[r2SCAN+rVV10] Rb2Ce2CdSe6 in C2/m: Rb-site V_zz = -4.78 ×10²¹ V/m², η_Q(Rb) = 0.16, unsigned quadrupole coupling constant (QCC) of Rb = 15.4 MHz, Rb NQR frequency ν_NQR (highest line) = 7.75 MHz, Ce-site V_zz = 3.87 ×10²¹ V/m², η_Q(Ce) = 0.15
[DFT (r2SCAN)] Ag8Ga2Al in C2/m: Ga-site V_zz = -2.15 ×10²¹ V/m², η_Q(Ga) = 0.43, unsigned quadrupole coupling constant (QCC) of Ga = 8.90 MHz, Ga NQR frequency ν_NQR (highest line) = 4.59 MHz, Al-site V_zz = -0.21 ×10²¹ V/m², η_Q(Al) = 0.78
[DFT (r2SCAN)] Cu₃Ag₂Au₃ in Immm: Ag-site V_zz = 1.25 ×10²¹ V/m², η_Q(Ag) = 0.72
[DFT (r2SCAN)] Ca₂Pd₃Sb₂ in C2/m: Ca-site V_zz = 1.52 ×10²¹ V/m², η_Q(Ca) = 0.24, unsigned quadrupole coupling constant (QCC) of Ca = 1.50 MHz, Ca NQR frequency ν_NQR (highest line) = 0.320 MHz, Sb-site V_zz = -14.4 ×10²¹ V/m², η_Q(Sb) = 0.85
[r2SCAN+rVV10] neodymium monoantimonide (NdSb) in P4/mmm: Sb-site V_zz = 27.8 ×10²¹ V/m², η_Q(Sb) = 0.00, unsigned quadrupole coupling constant (QCC) of Sb = 365 MHz, Sb NQR frequency ν_NQR (highest line) = 109 MHz
[r2SCAN+rVV10] Rb₂Cd₃Sn₂S₈ in P1̄: Rb-site V_zz = 1.84 ×10²¹ V/m², η_Q(Rb) = 0.39, unsigned quadrupole coupling constant (QCC) of Rb = 5.93 MHz, Rb NQR frequency ν_NQR (highest line) = 3.04 MHz, Sn-site V_zz = 9.49 ×10²¹ V/m², η_Q(Sn) = 0.66
[DFT (r2SCAN)] CaMg2Al in Cmcm: Ca-site V_zz = 1.98 ×10²¹ V/m², η_Q(Ca) = 0.83, unsigned quadrupole coupling constant (QCC) of Ca = 1.95 MHz, Ca NQR frequency ν_NQR (highest line) = 0.387 MHz, Mg-site V_zz = 0.42 ×10²¹ V/m², η_Q(Mg) = 0.79
[r2SCAN+rVV10] Cs₂(OH)Br in P2₁/m: O-site V_zz = 14.4 ×10²¹ V/m², η_Q(O) = 0.05, unsigned quadrupole coupling constant (QCC) of O = 8.94 MHz, O NQR frequency ν_NQR (highest line) = 2.68 MHz, H-site V_zz = 4.58 ×10²¹ V/m², η_Q(H) = 0.00
[DFT (r2SCAN)] Pt₄In in I4/m: In-site V_zz = 0.61 ×10²¹ V/m², η_Q(In) = 0.00, unsigned quadrupole coupling constant (QCC) of In = 11.4 MHz, In NQR frequency ν_NQR (highest line) = 1.90 MHz
[DFT (r2SCAN)] Zr2Ag4Zn3 in Fmmm: Zr-site V_zz = 2.99 ×10²¹ V/m², η_Q(Zr) = 0.95, unsigned quadrupole coupling constant (QCC) of Zr = 12.7 MHz, Zr NQR frequency ν_NQR (highest line) = 3.39 MHz, Ag-site V_zz = 5.14 ×10²¹ V/m², η_Q(Ag) = 0.69
[DFT (r2SCAN)] SnP₂ in Cmmm: Sn-site V_zz = -12.1 ×10²¹ V/m², η_Q(Sn) = 0.17, P-site V_zz = -4.15 ×10²¹ V/m², η_Q(P) = 0.93
[r2SCAN+rVV10] K₂Tl₂HgBr₆ in C2/m: K-site V_zz = 0.70 ×10²¹ V/m², η_Q(K) = 0.73, unsigned quadrupole coupling constant (QCC) of K = 1.02 MHz, K NQR frequency ν_NQR (highest line) = 0.554 MHz, Tl-site V_zz = 2.92 ×10²¹ V/m², η_Q(Tl) = 0.74
[DFT (r2SCAN)] CaRh2PdC in P4/mmm: Pd-site V_zz = -3.25 ×10²¹ V/m², η_Q(Pd) = 0.00, unsigned quadrupole coupling constant (QCC) of Pd = 51.9 MHz, Pd NQR frequency ν_NQR (highest line) = 15.6 MHz, C-site V_zz = 2.25 ×10²¹ V/m², η_Q(C) = 0.00
[DFT (r2SCAN)] TaFeRhPt in Pmmm: Rh-site V_zz = -3.89 ×10²¹ V/m², η_Q(Rh) = 0.28
[DFT (r2SCAN)] Cr3PtN in P-4m2: N-site V_zz = 1.46 ×10²¹ V/m², η_Q(N) = 0.00, unsigned quadrupole coupling constant (QCC) of N = 0.719 MHz, N NQR frequency ν_NQR (highest line) = 0.539 MHz
[DFT (r2SCAN)] YCoGa in Pnma: Y-site V_zz = 4.98 ×10²¹ V/m², η_Q(Y) = 0.72, Co-site V_zz = 2.58 ×10²¹ V/m², η_Q(Co) = 0.60, unsigned quadrupole coupling constant (QCC) of Co = 26.2 MHz, Co NQR frequency ν_NQR (highest line) = 5.40 MHz